Calculated properties

- CoOF (cobalt oxyfluoride) (space group P4_12_12): OFR2 (remark: not the ground state) magnetic moment 2.01 μB per formula unit
- Gd3Mg3CuGa2 (space group P-62m): r2SCAN meta-GGA magnetic moment 0.00 μB per formula unit